AFQMC on cohesion (against r2SCAN) predicts that SrBiO$_2$Cl (space group #63) has a correction by AFQMC to the cohesive energy of 0.02 eV per atom.

AFQMC on cohesion (against r2SCAN) predicts that CaMgF$_4$ (space group #36) has a correction by AFQMC to the cohesive energy of -0.09 eV per atom.